At the r2SCAN, against HSE06's band edges level, Al on Ti's site in CaTi2O5 (Pmmn) shows a position of the defect's donor level below E_CBM of 3.58 eV.
According to r2SCAN, against HSE06's band edges, Ti incorporated on the Nb sublattice (Ti_Nb) in SnNbO4 (Cm, #8) has a position of the defect's donor level below E_CBM of 0.73 eV, an E_A − E_V of 1.17 eV and a depth of the defect's deepest level from the nearer band edge of 0.73 eV.
At the r2SCAN, against HSE06's band edges level, Bi incorporated on the Si sublattice (Bi_Si) in AgCuHgSiSe4 (I-4, #82) shows a position of the defect's donor level below E_CBM of 0.34 eV, a depth of the defect's deepest level from the nearer band edge of 0.34 eV, a defect luminescence band maximum of 0.38 eV and a classical capture barrier height in the configuration coordinate diagram of 0.30 eV.
According to r2SCAN, against HSE06's band edges, an O interstitial (O_i) in Al7BN8 (Cm, #8) has a position of the defect's donor level below E_CBM of 3.16 eV, an E_A − E_V of 3.03 eV and a depth of the defect's deepest level from the nearer band edge of 2.05 eV.
At the r2SCAN, against HSE06's band edges level, Sn incorporated on the Ti sublattice (Sn_Ti) in Pb3TiO5 (P21, #4) shows a position of the defect's donor level below E_CBM of 3.29 eV, an E_A − E_V of 2.70 eV, a depth of the defect's deepest level from the nearer band edge of 0.86 eV, a defect luminescence band maximum of 1.53 eV and a classical capture barrier height in the configuration coordinate diagram of 0.63 eV.